DFT results

| Compound | Space group | Case | Theory | Mean energy to give off all its F2 [eV per molecule] | Mass that it can give off as F2 [%] |
|---|---|---|---|---|---|
| LiAgF4 | C2/c | species: F2 | DFT-r2SCAN | 5.53 | 39.8 |